DFT results

At the DFT-r2SCAN level, HfO$_8$Zr$_3$ (space group Pmmm) shows a volume of the conventional unit cell (12 atoms) of 153.1 Å³ and a volume per atom of 12.76 Å³.

At the DFT-r2SCAN level, Mo$_2$N$_3$Y (space group P2$_1$/c) shows a volume of the conventional unit cell of 875.5 Å³ and a number of atoms in the cell of 72.

At the MACE-MPA-0+D3(BJ) (machine-learned potential) level, O$_9$Pb$_3$Sn$_2$Ti (space group Pm) shows a volume of the conventional unit cell of 203.6 Å³ and a number of atoms in the cell of 15.

At the DFT-PBEsol level, Cu$_2$HfP$_2$ (space group P$\bar{3}$m1) shows a volume of the conventional unit cell (Z = 1) of 74.21 Å³ and a volume per atom of 14.84 Å³.

At the DFT-PBEsol level, GaInPSb (space group P3m1) shows a volume of the conventional unit cell of 107.8 Å³ and a number of atoms in the cell of 4.

According to PBE+D3(BJ), HfS$_6$TaV (space group P3m1) has a volume of the conventional unit cell (Z = 1) of 169.1 Å³.

According to rev-vdW-DF2, CrTaTe₄ (space group P2/m) has a volume of the conventional unit cell (Z = 1) of 159.5 Å³ and a volume per atom of 26.58 Å³.

At the r2SCAN+U level, LiMn$_5$O$_6$ (space group C2/m) shows a volume of the conventional unit cell of 248.2 Å³ and a number of formula units Z of 2.